Compound	Space group	Case	Functional	Result
Zr$_3$Te$_2$	I4/mmm, no. 139	-	r2SCAN+rVV10	E$_f$ -0.9 eV/atom
SrAuIn2Ge	I4mm	-	PBEsol + SOC	ρ(300 K) 19 micro-ohm cm
C2H2CdIN3S	Pbcn	-	r2SCAN+rVV10	average Cd Bader charge 1.06 e; average C Bader charge 0.96 e; average N Bader charge -0.99 e; average H Bader charge 0.34 e; average S Bader charge -0.17 e; average I Bader charge -0.52 e
Nb$_8$Mn	I4/mmm, no. 139	-	r²SCAN	J$_s$ 0.13 T; spin polarisation at the Fermi level -20 %
Pd$_2$Pt$_3$Zn$_4$	P-3m1, no. 164	-	r²SCAN	partial DOS of Pd 4d states at E$_F$ per eV and Pd atom 0.18; partial DOS of Pt 5d states at E$_F$ per eV and Pt atom 0.22; partial DOS of Zn 3d states at E$_F$ per eV and Zn atom 0.008
monoclinic HfO$_2$	P2$_1$/c, no. 14	hafnium-site lanthanum next to a lithium interstitial defect ($\mathrm{La_{Hf}}$–$\mathrm{Li_{i}}$)	r²SCAN	E(2+/+) - E$_{VBM}$ -0.37 eV; E(+/0) - E$_{VBM}$ 0.03 eV
Cs$_2$CoCl$_4$	Pnma, no. 62	-	r2SCAN+U+rVV10	paramagnetic Curie–Weiss temperature -3.2 K
Sr$_3$LaNb$_3$O$_{12}$	R3, no. 146	-	r²SCAN	electron effective mass in the ab plane 1.8 m0; electron effective mass along c 9.3 m0
CaTeO$_4$	Pbcn, no. 60	-	r²SCAN	specific heat at constant volume at 298 K 0.479 J/(g K)
La$_2$Ir	Pnma, no. 62	-	r²SCAN	E$_f$ -0.7 eV/atom
4H-SiC	P6$_3$mc, no. 186	carbon-site sulfur ($\mathrm{S_{C}}$), site 2b at 1/3 2/3 0.44, in the growth that favours it most	r2SCAN with HSE06 band edges	formation energy at the VBM for charge state +2 -0.68 eV
ZrGeS3Te	P3m1	-	rVV10	min. optical phonon freq. at Γ (imag. as negative) 24.81 1/cm